First-principles data

Calculations on intermetallic FeCoSn$_{2}$ [P4/mmm] with PBEsol (remark: another spin order may be lower) yield a total magnetic moment of 1.37 μB per formula unit.

Calculations on Rh2O3 [R-3c] with PBEsol yield a total magnetic moment of 0.00 μB per formula unit.

Calculations on Ti$_{5}$Si (titanium silicide) [R32] with r2SCAN yield a total magnetic moment of 0.00 μB per formula unit.

Calculations on intermetallic ScMg$_{4}$Hf$_{3}$Ir$_{8}$ [Pm-3m] with r2SCAN yield a total magnetic moment of 0.00 μB per formula unit.

Calculations on La$_{4}$InGe (lanthanum indium germanide) [P2$_{1}$/m] with r2SCAN yield a total magnetic moment of 0.54 μB per formula unit.

Calculations on K$_{2}$In(HF$_{2}$)S$_{2}$ [C222$_{1}$] with r2SCAN+rVV10 yield a total magnetic moment of 0.00 μB per formula unit.

Calculations on Ac$_{2}$NiN (actinium nickel nitride) [Cmcm] with r2SCAN yield a total magnetic moment of 0.00 μB per formula unit.

Calculations on Zr$_{15}$N$_{16}$ (zirconium nitride) [P-1] with r2SCAN+rVV10 yield a total magnetic moment of 0.00 μB per formula unit.

Calculations on SrPuN$_{2}$ (strontium plutonium nitride) [P6$_{3}$/mmc] with r2SCAN yield a total magnetic moment of 4.0 μB per formula unit.

Calculations on Cu$_{6}$FeO$_{4}$ (copper iron oxide) [P4$_{2}$/nmc] with PBE+U (remark: another spin order may be lower) yield a total magnetic moment of 4.00 μB per formula unit.

With r2SCAN, we obtain for KMg$_{3}$ScSb$_{4}$O$_{15}$ [P-3] a total magnetic moment of 0.00 μB per formula unit.

With r2SCAN, we obtain for Ca$_{4}$GdO(BO$_{3}$)$_{3}$ (gadolinium calcium oxoborate) [Cm] a total magnetic moment of 0.00 μB per formula unit.

With rev-vdW-DF2, we obtain for MoReS4 [P-6m2] (remark: another spin order may be lower) a total magnetic moment of 0.50 μB per formula unit.

Calculations on Ac$_{2}$U$_{2}$O$_{7}$ (actinium uranium oxide) [Fd-3m] with r2SCAN+U yield a total magnetic moment of 0.00 μB per formula unit.

With r2SCAN+rVV10, we obtain for Mo$_{3}$VS$_{8}$ (molybdenum vanadium sulfide) [P-6m2] a total magnetic moment of 0.94 μB per formula unit.

Calculations on CdBrCl [R3m] with PBE yield a total magnetic moment of 0.00 μB per formula unit.

Calculations on GaMo4S8 [F-43m] with SCAN yield a total magnetic moment of 1.00 μB per formula unit.

Calculations on LuScO$_{3}$ (lutetium scandium oxide) [P6$_{3}$cm] with r2SCAN yield a total magnetic moment of 0.00 μB per formula unit.

With PBE+U, we obtain for SnCrMnO$_{4}$ (tin chromium manganese oxide) [P2$_{1}$2$_{1}$2$_{1}$] a total magnetic moment of 0.00 μB per formula unit.

Calculations on Cs2H [P42/mnm] with r2SCAN yield a total magnetic moment of 0.82 μB per formula unit.

With r2SCAN, we obtain for KTlAgF$_{6}$ (potassium thallium silver fluoride) [C2] a total magnetic moment of 1.00 μB per formula unit.

Calculations on Ca3EuN2I2 [No. 6] with r2SCAN yield a total magnetic moment of 7.00 μB per formula unit.

Calculations on La$_{5}$CeTaN$_{8}$ (lanthanum cerium tantalum nitride) [Immm] with r2SCAN yield a total magnetic moment of 0.00 μB per formula unit.

With r2SCAN, we obtain for CsCl-type TiBe a total magnetic moment of 0.00 μB per formula unit.

With r2SCANh, we obtain for Cu$_{2}$O(SO$_{4}$) (copper(II) oxysulfate) [Fddd] a total magnetic moment of 0.00 μB per formula unit.

Calculations on MgCdGe$_{2}$N$_{4}$ [P2$_{1}$] with HSE06+D3 yield a total magnetic moment of 0.00 μB per formula unit.

With LDA, we obtain for Cu$_{2}$TiSnO$_{6}$ (copper titanium tin oxide) [R3] (remark: another spin order may be lower) a total magnetic moment of 2.0 μB per formula unit.

Calculations on EuRh$_{4}$As$_{3}$ (europium rhodium arsenide) [P4/mmm] with r2SCAN yield a total magnetic moment of 7.02 μB per formula unit.

With r2SCAN, we obtain for Li3FeF6 [R-3] (remark: the magnetic order is undecided) a total magnetic moment of 0.00 μB per formula unit.

With PBE+U, we obtain for CoZnGeO$_{4}$ [Pnma] a total magnetic moment of 0.00 μB per formula unit.

With HSE06, we obtain for TlAs$_{3}$O$_{8}$ [P-3] a total magnetic moment of 0.00 μB per formula unit.

Calculations on Ni$_{5}$Si$_{3}$ (nickel silicide) [P6$_{3}$/mcm] with r2SCAN yield a total magnetic moment of 0.00 μB per formula unit.